We ran r2SCAN shifted to the HSE06 gap on Sc2W3O12 (scandium tungstate) in #13 and found that its onset of direct absorption at 1 per μm is 4.89 eV, its theoretical onset above band gap is 0.03 eV, its onset of direct absorption at 10 per μm is 4.96 eV, its direct absorption at 589 nm is 0.00 per μm and its efficiency of an ideal solar cell 0.5 μm thick by direct absorption is 0.0 %.
When CdZnNi8Mg6 in #65 is calculated with MACE-MPA-0 (machine-learned potential) (remark: doubtful: it relaxed to a cell whose proportions differ from the given one's by over 8%; without LO-TO splitting), the highest zone-center phonon frequency is 303 cm-1.
We ran hybrid DFT (HSE06) on Li3O2F in #166 and found that its theoretical least direct gap is 4.76 eV.
When the (100) surface of Fe4ZrSi2 in #58 (terminated by a half-occupied layer of Zr over Fe) is calculated with DFT (r2SCAN), the surface energy is 2.30 J/m2.